FePd2Co2 (space group #107) by mBEEF (remark: doubtful: it relaxed to a cell whose proportions differ from the given one's by over 8%; another spin order may be lower) → magnetic moment per formula unit 7.47 μB
Mg2SCl2 (space group R-3m) by optB86b-vdW → total magnetic moment 0.00 μB per formula unit
V2MnCs2O6Br2 (space group #35) by r²SCAN+U → total magnetic moment per formula unit 0.00 μB
AlCr (space group #227) by r2SCAN → total spin moment 0.00 μB per formula unit
TaCuSr2O6 (space group #148) by PBE → M_tot per f.u. 0.00 μ_B
FeRuSr2O6 (space group #123) by PBEsol (remark: other calculations of this phase find no net moment) → magnetic moment 4.38 μB/formula unit
Ni2PdNaSb2 (space group #65) by PBE → magnetic moment 0.00 μB per formula unit
MnV3Nb2 (space group #194) by r2SCAN → magnetic moment per formula unit 0.00 μB
Rb2Te3 (space group #71) by LDA → net magnetic moment 0.00 μB/formula unit
PtScLiSi (space group #216) by r2SCAN → total magnetic moment 0.00 μB/formula unit
MoO3 (space group I-43m) by r²SCAN+U → total spin moment per formula unit 0.00 μB
WCl4 (space group C2/m) by BEEF-vdW → magnetic moment 0.00 μB per formula unit
MgBi2Y6NaTe6 (space group #156) by r²SCAN+rVV10 → magnetic moment per formula unit 0.00 μB
Co3Mn2As (space group #194) by r2SCAN (remark: the magnetic order is undecided) → total magnetic moment per formula unit 0.00 μB
MnFe2Pd4Ni5 (space group Pmm2) by LDA (remark: another spin order may be lower) → total magnetic moment 13.87 μB per formula unit
layered Li2MnO3 (space group C2/m) by PBE+U (remark: the magnetic order is undecided) → magnetic moment 3.0 μB per formula unit